First-principles data

[WC] defect chalcopyrite Ga2HgS4: unit cell volume (Z = 2) = 314.7 Å³
[PET-OMAD-S (machine-learned potential)] lanthanum silver gallium antimonide (La2AgGaSb4) (#115) (remark: doubtful: it relaxed to a cell whose proportions differ from the given one's by over 8%): cell volume (8 atoms) = 203.5 Å³
[revPBE+D3(BJ)] magnesium lead sulfide (MgPbS2) (#123): unit cell volume = 88.60 Å³, number of formula units Z = 1, volume per atom = 22.15 Å³
[r2SCAN meta-GGA] GaCuSeS (#9): volume of the conventional unit cell (Z = 4) = 322.1 Å³
[r2SCAN+U] copper nickel chromium oxide (Cu2NiCrO4) (#10): cell volume (8 atoms) = 86.40 Å³
[GFN1-xTB (tight binding)] bcc Pt: volume of the unit cell (2 atoms) = 34.41 Å³
[r2SCAN meta-GGA] Cu-Ga compound CuGa3 (#136): unit cell volume (Z = 4) = 277.5 Å³, volume per atom = 17.34 Å³
[mBEEF] potassium silver carbide (KAgC2) (#123): unit-cell volume = 98.26 Å³, number of formula units Z = 1
[r2SCAN meta-GGA] vanadium selenide (VSe) (#194) (remark: not the ground state; doubtful): cell volume V = 77.06 Å³, number of atoms in the cell = 4
[r2SCAN+rVV10] Y2Te2S (Immm): unit cell volume (10 atoms) = 309.4 Å³
[Stillinger-Weber (force field)] Zn5STe4 (#44): unit-cell volume = 530.9 Å³, number of formula units Z = 2
[DFT (PBEsol)] indium aluminum oxide (InAlO3) (#155): unit-cell volume (hexagonal axes, Z = 6) = 317.7 Å³
[r2SCAN+D4] C18H10Te2 (#14): unit cell volume (60 atoms) = 694.4 Å³
[r2SCAN+D3] graphite (C) (#194): cell volume (4 atoms) = 35.16 Å³
[DFT (PBEsol)] Sr-Ir-Rh compound Sr2Ir3Rh (#166): conventional cell volume (hexagonal axes) = 333.9 Å³, number of atoms in the cell = 18
[r2SCAN meta-GGA] niobium carbide (Nb2C) (#164): cell volume = 42.36 Å³, number of formula units Z = 1